First-principles data

Calculations on Ta2CrMn3 in R-3m with r2SCAN yield a volume of the unit cell (hexagonal axes) of 249.5 Å³ and a number of atoms in the cell of 18. Calculations on ordered Cd0.6Mg0.4S0.2Se0.8 in R3m with PBEsol yield a volume of the unit cell (hexagonal axes) of 798.9 Å³, a number of atoms in the cell of 30 and a volume per atom of 26.63 Å³. With r2SCAN, we obtain for ordered GaAs0.25Sb0.75 in P-4m2 (remark: doubtful: two programs disagree under PBEsol) a volume of the unit cell (8 atoms) of 218.1 Å³ and a volume per atom of 27.26 Å³. Calculations on ZrAuAg in I4mm with mBEEF yield a volume of the unit cell (6 atoms) of 110.8 Å³ and a volume per atom of 18.47 Å³. With PBEsol, we obtain for cubic strontium hafnium oxide a volume of the unit cell (5 atoms) of 68.71 Å³. With r2SCAN, we obtain for B2NAs in Pmn21 a volume of the unit cell of 76.35 Å³ and a number of formula units Z of 2. Calculations on Ga3TiO6 in C2 with r²SCAN+U yield a volume of the unit cell of 398.8 Å³ and a number of formula units Z of 4. Calculations on SnSi2C3 in P3m1 with PBE yield a volume of the unit cell of 76.45 Å³ and a number of formula units Z of 1. With r2SCAN, we obtain for Tl2Pd3S4 in Fddd a volume of the unit cell of 1629 Å³ and a number of atoms in the cell of 72. Calculations on LiCl in P63/mmc with HISS yield a volume of the unit cell of 77.80 Å³ and a number of atoms in the cell of 4. Calculations on Cu2AuIn in F-43m with r²SCAN+D3(BJ) yield a volume of the unit cell (16 atoms) of 245.5 Å³ and a volume per atom of 15.34 Å³. With EAM (force field), we obtain for WPb2 in P6222 (remark: doubtful: it relaxed to a cell whose proportions differ from the given one's by over 8%) a volume of the unit cell (9 atoms) of 233.5 Å³. With r²SCAN+rVV10, we obtain for Rb2AgVSe4 in Fddd a volume of the unit cell (64 atoms) of 1928 Å³ and a volume per atom of 30.13 Å³. Calculations on AlB2-type niobium diboride in P6/mmm with vdW-DF-C09 yield a volume of the unit cell (Z = 1) of 27.55 Å³. Calculations on TaCu2Ga3 in P4/mmm with PET-OMat-S (machine-learned potential) yield a volume of the unit cell of 89.19 Å³, a number of atoms in the cell of 6 and a volume per atom of 14.87 Å³. With r2SCAN, we obtain for MgAgGaTe3 in Cm a volume of the unit cell (12 atoms) of 382.0 Å³.